Calculated properties

BiGa<sub>2</sub>S<sub>4</sub> (P4/nnc, tetragonal), temperature: 600, bands: hse06, doping: 19 by Boltzmann transport with scattering in proportion to the density of states (r2SCAN's bands fitted to HSE06's, with spin-orbit coupling) -> Seebeck coefficient with 10¹⁹ electrons per cm³ at 600 K, with scattering in proportion to the density of states -482 μV/K, Seebeck coefficient with 10¹⁹ holes per cm³ at 600 K, with scattering in proportion to the density of states 481 μV/K